DFT results

Task: estimate the r2SCAN+U result for Ba2CoO4 [No. 62] (remark: without LO-TO splitting).
Answer: highest-frequency Γ mode without LO–TO splitting 723 cm^-1

Task: estimate the PET-OMat-S (machine-learned potential) result for InAl2NAs2 [No. 44] (-2.25% biaxial strain in the (100) plane) (remark: without LO-TO splitting).
Answer: highest-frequency Γ mode without LO–TO splitting 732 cm^-1

Q: What does DFT (r2SCAN) give for YAl2Si2 [No. 164] (remark: without LO-TO splitting)?
A: The highest-frequency Γ mode without LO–TO splitting is 385 cm^-1.

Q: What does PET-OMat-S (machine-learned potential) give for CaPt2B2C [No. 139] (remark: without LO-TO splitting)?
A: The highest-frequency Γ mode without LO–TO splitting is 1327 cm^-1.

Task: estimate the r2SCAN+U result for Co2P3O10 [No. 15] (remark: has imaginary modes; without LO-TO splitting).
Answer: highest-frequency Γ mode without LO–TO splitting 1171 cm^-1

Task: estimate the r2SCAN+U result for BaNi3V2O8(OH)2 [No. 166] (remark: without LO-TO splitting).
Answer: highest-frequency Γ mode without LO–TO splitting 3258 cm^-1

Task: estimate the DFT (PBEsol) result for MgYAg2 [Fm-3m] (remark: without LO-TO splitting).
Answer: highest-frequency Γ mode without LO–TO splitting 209 cm^-1

Task: estimate the DFT (r2SCAN) result for PdBe5 [No. 216] (remark: without LO-TO splitting).
Answer: highest-frequency Γ mode without LO–TO splitting 872 cm^-1

Task: estimate the PET-MAD-S 1.6+D3(BJ) (machine-learned potential) result for C15H7Cl2N4O2 [No. 14] (remark: without LO-TO splitting).
Answer: highest-frequency Γ mode without LO–TO splitting 3224 cm^-1

Task: estimate the DFT (PBEsol) result for Ba2SrCa7Zn2 [I4mm] (remark: without LO-TO splitting).
Answer: highest-frequency Γ mode without LO–TO splitting 177 cm^-1

Task: estimate the hybrid DFT (HSE06) result for Sc5OsPd4 [No. 123] (remark: without LO-TO splitting).
Answer: highest-frequency Γ mode without LO–TO splitting 330 cm^-1

Q: What does DFT (PBEsol) give for Ca4LaB3O10 [No. 8] (remark: without LO-TO splitting)?
A: The highest-frequency Γ mode without LO–TO splitting is 1325 cm^-1.

Q: What does DFT (PBEsol) give for CaNiRuSi2 [No. 119] (remark: without LO-TO splitting)?
A: The highest-frequency Γ mode without LO–TO splitting is 410 cm^-1.

Q: What does BLYP give for Pb4AsI5 [C2/m] (remark: without LO-TO splitting)?
A: The highest-frequency Γ mode without LO–TO splitting is 139 cm^-1.

Task: estimate the DFT (r2SCAN) result for YMg2Cu9 [No. 194] (remark: without LO-TO splitting).
Answer: highest-frequency Γ mode without LO–TO splitting 300 cm^-1

Q: What does PET-OMAD-S (machine-learned potential) give for Pt5AgZn6 [Cmmm] (remark: without LO-TO splitting)?
A: The highest-frequency Γ mode without LO–TO splitting is 211 cm^-1.

Task: estimate the PET-OMat-S (machine-learned potential) result for Ti4MoAl3 [No. 139] (remark: without LO-TO splitting).
Answer: highest-frequency Γ mode without LO–TO splitting 335 cm^-1

Task: estimate the PET-OMAD-S (machine-learned potential) result for NbW2C2N [Amm2] (remark: without LO-TO splitting).
Answer: highest-frequency Γ mode without LO–TO splitting 667 cm^-1

Task: estimate the PET-MAD-S 1.6 (machine-learned potential) result for Mg3Pd4Al2 [P-3m1] (remark: without LO-TO splitting).
Answer: highest-frequency Γ mode without LO–TO splitting 325 cm^-1

Task: estimate the DFT (PBEsol) result for NiCuAl2 [No. 160] (remark: without LO-TO splitting).
Answer: highest-frequency Γ mode without LO–TO splitting 359 cm^-1

Q: What does DFT (PBEsol) give for Cu2GeS2Se [No. 44] (remark: without LO-TO splitting)?
A: The highest-frequency Γ mode without LO–TO splitting is 376 cm^-1.

Q: What does DFT (PBEsol) give for WTi2TaC4 [No. 160] (remark: without LO-TO splitting)?
A: The highest-frequency Γ mode without LO–TO splitting is 711 cm^-1.

Q: What does DFT (r2SCAN) give for LiBaBS3 [No. 14] (remark: without LO-TO splitting)?
A: The highest-frequency Γ mode without LO–TO splitting is 858 cm^-1.

Q: What does rev-vdW-DF2 give for Sn2PtSe6 [No. 164] (remark: without LO-TO splitting)?
A: The highest-frequency Γ mode without LO–TO splitting is 236 cm^-1.

Task: estimate the DFT (PBEsol) result for Cd3MgSeTe3 [No. 160] (remark: without LO-TO splitting).
Answer: highest-frequency Γ mode without LO–TO splitting 292 cm^-1

Task: estimate the PET-OMat-S (machine-learned potential) result for ZnSnBi2 [No. 122] (remark: without LO-TO splitting).
Answer: highest-frequency Γ mode without LO–TO splitting 160 cm^-1

Task: estimate the rVV10 result for Cd3GeI8 [R-3m] (remark: without LO-TO splitting).
Answer: highest-frequency Γ mode without LO–TO splitting 143 cm^-1

Task: estimate the HSE06+D3(BJ) result for As2Se3 [No. 12] (remark: without LO-TO splitting).
Answer: highest-frequency Γ mode without LO–TO splitting 262 cm^-1

Q: What does MACE-MPA-0 (machine-learned potential) give for TaRh2Ni [No. 139] (remark: without LO-TO splitting)?
A: The highest-frequency Γ mode without LO–TO splitting is 194 cm^-1.

Task: estimate the r2SCAN+rVV10 result for LiSiBO4 [No. 82] (remark: without LO-TO splitting).
Answer: highest-frequency Γ mode without LO–TO splitting 1002 cm^-1

Task: estimate the PET-OMAD-S (machine-learned potential) result for HfIrAuSn [No. 119] (remark: without LO-TO splitting).
Answer: highest-frequency Γ mode without LO–TO splitting 153 cm^-1

Task: estimate the DFT (r2SCAN) result for Al2BiSbO8 [No. 71] (remark: without LO-TO splitting).
Answer: highest-frequency Γ mode without LO–TO splitting 772 cm^-1